* beta-NiZn (space group Pm3̄m): PBE volume of the unit cell (Z = 1) 24.41 Å³